Formula & Space group & Method & Remark & K/G & Longitudinal wave speed c$_{L}$ [km/s] & v$_{t}$ [km/s] & Mean acoustic wave velocity [km/s] & Θ$_{D}$ [K] & Theoretical minimum κ$_{L}$ [W m-1 K-1] \\
\hline
SnCs$_{2}$Ge$_{3}$O$_{9}$ & P6$_{3}$/m, no. 176 & r2SCAN & - & 1.80 & 5.00 & 2.82 & 3.14 & 369 & 0.92 \\
CuNi$_{3}$La$_{2}$Si$_{4}$ & P$\bar{4}$m2, no. 115 & r2SCAN & metallic, and in good metals electrons carry most of the heat & 1.80 & 5.87 & 3.32 & 3.69 & 433 & 1.1 \\
Ca$_{2}$SrO$_{3}$ & P$\bar{3}$m1, no. 164 & r2SCAN & - & 1.50 & 7.12 & 4.23 & 4.68 & 567 & 1.4 \\
YCrTiO5 & Pbam & r²SCAN+U & - & 2.13 & 7.63 & 4.10 & 4.57 & 606 & 1.7 \\
UNiGe & Pnma & r2SCAN & metallic, and in good metals electrons carry most of the heat & 1.63 & 3.87 & 2.25 & 2.49 & 284 & 0.68 \\
Ba6Pd2Zn & P-31m & r2SCAN & metallic, and in good metals electrons carry most of the heat & 2.08 & 2.49 & 1.35 & 1.51 & 124 & 0.22 \\
AlSiO$_{3}$ & P$\bar{3}$1m, no. 162 & r2SCAN & - & 1.73 & 9.65 & 5.52 & 6.13 & 827 & 2.4 \\
Ta10Ge6C & P-31m & r2SCAN & metallic, and in good metals electrons carry most of the heat & 1.94 & 5.13 & 2.84 & 3.16 & 376 & 0.96 \\
Zn$_{6}$AgPt$_{2}$ & C2/m, no. 12 & r2SCAN & metallic, and in good metals electrons carry most of the heat & 3.56 & 4.07 & 1.84 & 2.07 & 254 & 0.73 \\
C$_{4}$HBr$_{2}$NO$_{2}$ & P2$_{1}$/c, no. 14 & r²SCAN+rVV10 & - & 2.38 & 2.99 & 1.55 & 1.74 & 210 & 0.56 \\
YLa$_{5}$Te$_{6}$ & C2/m, no. 12 & r²SCAN+rVV10 & metallic, and in good metals electrons carry most of the heat & 2.59 & 3.79 & 1.91 & 2.15 & 199 & 0.41 \\
Zn$_{3}$Co & I4/mmm, no. 139 & r2SCAN & metallic, and in good metals electrons carry most of the heat & 2.21 & 4.92 & 2.62 & 2.92 & 374 & 1.0 \\
Rh$_{2}$FeMgC & P4/mmm, no. 123 & r2SCAN & metallic, and in good metals electrons carry most of the heat & 2.24 & 6.23 & 3.30 & 3.69 & 470 & 1.3 \\
LiBC & P63/mmc & r2SCAN & - & 1.13 & 12.6 & 8.03 & 8.83 & 1337 & 4.1 \\
Na2Ba6Si4O15 & P21/c & r2SCAN & - & 1.89 & 5.34 & 2.97 & 3.31 & 398 & 1.0 \\
C$_{8}$H$_{8}$CuN$_{6}$O$_{4}$ & P2$_{1}$/c, no. 14 & r²SCAN+rVV10 & - & 2.42 & 3.77 & 1.94 & 2.18 & 303 & 0.93 \\
PrP$_{3}$O$_{9}$ & C222$_{1}$, no. 20 & r2SCAN & - & 2.39 & 5.70 & 2.96 & 3.31 & 412 & 1.1 \\
W$_{4}$ZnCu$_{3}$O$_{16}$ & P1, no. 1 & r2SCAN & - & 2.20 & 5.04 & 2.68 & 2.99 & 400 & 1.2 \\
SrGa2Se4 & Cccm & r²SCAN+rVV10 & - & 1.60 & 3.69 & 2.15 & 2.39 & 238 & 0.50 \\
Al$_{2}$Cu$_{4}$Zr$_{3}$ & C2/m, no. 12 & r2SCAN & metallic, and in good metals electrons carry most of the heat & 2.38 & 5.50 & 2.85 & 3.19 & 374 & 0.96 \\
Li$_{2}$O$_{2}$ & Pnma, no. 62 & r2SCAN & - & 1.66 & 7.90 & 4.57 & 5.07 & 753 & 2.4 \\
Ca3AsN & Pm-3m & r2SCAN & - & 1.17 & 6.60 & 4.18 & 4.60 & 494 & 1.1 \\
β-Al$_{2}$Ca$_{3}$N$_{4}$ & - & r2SCAN & - & 1.59 & 8.32 & 4.86 & 5.39 & 678 & 1.8 \\
Sc3PdPtIn3 & P-6 & r2SCAN & metallic, and in good metals electrons carry most of the heat & 2.15 & 4.40 & 2.36 & 2.63 & 287 & 0.68 \\